Computed values

## KAgTe (space group P6₃/mmc)
r2SCAN with spin-orbit coupling results
valence-band-edge spin splitting calculated with r²SCAN: 0.000 meV
r2SCAN Rashba coefficient α_R at the valence band maximum: 0.00 eV Å
r2SCAN spin splitting at the conduction band minimum: 0.000 meV
Rashba parameter at the conduction band minimum (r2SCAN): 0.00 eV Å
valley splitting Δ_v of the valence band edge at the r²SCAN level: 0.000 meV